CuIrS3 [Cmc21]
functional: r2SCAN meta-GGA
net magnetic moment: 0.00 μB per formula unit

trigonal Fe₅Pt [No. 164]
functional: GGA-PBEsol
total spin moment: 13.71 μB per formula unit

tetragonal CaO₆PbTi₂ [No. 123]
functional: HSE06 hybrid DFT
net moment m per formula unit: 0.00 Bohr magnetons

TiAl [Fd-3m]
functional: HSE12
remark: another spin order may be lower
total spin moment per formula unit: 1.91 μB

triclinic FePdPt [No. 1]
functional: r2SCAN meta-GGA
remark: another spin order may be lower
net magnetic moment: 4.00 μB/formula unit

MoOF2 [C2]
functional: r2SCAN+U
total magnetic moment per formula unit: 1.33 μB

KBiF4 [P21]
functional: r2SCAN meta-GGA
total spin moment: 0.00 μB per formula unit

cubic BaMg₄Mn₆O₁₅ [No. 229]
functional: r2SCAN+U
total spin moment: 22.00 μB/formula unit